Calculated properties

optB86b-vdW run on hexagonal Tl3CO3F (P63/m, No. 176) finished: calculated Eg = 2.4 eV
r2SCAN shifted to the HSE06 gap run on monoclinic CuInVO5 (P21/c, No. 14) finished: optical absorption edge at 1 μm⁻¹ (direct transitions only) = 3.54 eV, calculated optical absorption onset relative to Eg = 0.06 eV, optical absorption edge at 10 μm⁻¹ (direct transitions only) = 4.45 eV, direct absorption coefficient at 589 nm = 0.00 per μm, ideal solar cell efficiency for a 0.5 μm thick absorber with direct absorption only = 1.0 %
r2SCAN+rVV10 run on rhombohedral FrPaCl6 (R-3m, No. 166) finished: calculated smallest direct gap = 2.85 eV, calculated energy gap including spin-orbit interaction = 2.70 eV, calculated direct band gap with SOC = 2.70 eV
r2SCAN+D4 run on hexagonal HfPo2 (P63mc, No. 186) finished: E_exf = 14.7 meV Å⁻²